Q: What does DFT (r2SCAN) give for V2RuPt (C2/m)?
A: The bulk elastic modulus is 240 GPa.

Task: estimate the r2SCAN+rVV10 result for Pm-3m RuAl(110) on I-42d AgInTe2(110).
Answer: smallest cross-interface atomic separation 2.55 Å and interface dipole Δ 0.04 eV

Q: What does DFT (r2SCAN) give for PdZn2 (Cmm2)?
A: The Pd 4d projected DOS at the Fermi level (states/eV per Pd atom) is 0.093 and the Zn 3d projected DOS at the Fermi level (states/eV per Zn atom) is 0.004.

Q: What does r2SCAN+U give for V2Si2O7 (P-1)?
A: The magnetization M is 0.00 μB/atom.

Task: estimate the r2SCAN+rVV10 result for the HfSiS/ML GaTe contact.
Answer: ideal work of separation (unrelaxed) 0.290 J/m^2, out-of-plane spacing between the 2D layer and the electrode 3.30 Å, WF of the contact 4.72 eV and shift of the vacuum level caused by the 2D overlayer -0.103 eV

Q: What does hybrid DFT (HSE06) give for Ca4BiNTe (Cmcm)?
A: The calculated smallest direct gap is 1.70 eV, the calculated E_g (with SOC) is 0.87 eV and the calculated spin-orbit-corrected direct band-gap energy is 1.36 eV.

Task: estimate the the study of a defect (r2SCAN, against HSE06's band edges) result for Mo on Mg's site in beta-MgMoO4 (C2/m).
Answer: formation energy of the defect with the Fermi level at mid-gap, under growth conditions that favour it 0.49 eV

Task: estimate the DFT (r2SCAN) result for Lu2ScNbO7 (Cmcm).
Answer: atomic volume 12.3 A^3/atom

Q: What does DFT (PBEsol) give for TiNbNi2Zn2 (P-3m1) (+2% uniaxial strain along [1-100])?
A: The atomic volume is 13.3 A^3/atom.

Q: What does r2SCAN with HSE06 band edges give for Al substituting for Si in Cu2ZnSiTeS3 (Cm)?
A: The number of unpaired electrons (q = 0) is 1 and the number of unpaired electrons (q = -1) is 0.00.

Q: What does DFT (r2SCAN) give for CaYIr (C2/m)?
A: The bulk elastic modulus is 46 GPa.

Q: What does r2SCAN with HSE06 band edges give for Ba substituting for K in K2HfH6 (P-62m) (remark: further charges may be stable)?
A: The luminescence band width at 300 K for capture of a hole by the defect with charge 0 is 0.41 eV.

Q: What does GW (G0W0 from r2SCAN) give for InGaSSe (R3m) (-1.6% biaxial strain in the (0001) plane)?
A: The calculated band gap is 2.17 eV.

Task: estimate the r2SCAN+rVV10 result for tin selenide (SnSe) (P21/m).
Answer: C11 33.7 GPa, C12 33.2 GPa, C13 18.5 GPa, C22 77.1 GPa, C23 8.2 GPa and C33 61.1 GPa

Q: What does hybrid DFT (HSE06) give for Hf5Cd (P4/mmm)?
A: The min. optical phonon freq. at Γ (imag. as negative) is 59.29 cm⁻¹.

Q: What does DFT (r2SCAN) give for Ca3Si9B36C (R3m)?
A: The rms thermal displacement of C atoms parallel to c at 298 K is 0.051 Å and the rms displacement of C perpendicular to c at 298 K is 0.055 Å.